Simulation summary

r²SCAN+U predicts that orthorhombic perovskite BaCeO₃ (Pnma) has a net magnetic moment of 0.00 μB per formula unit.

r²SCAN gives β-MoSi₂ a M_tot per f.u. of 0.00 μ_B.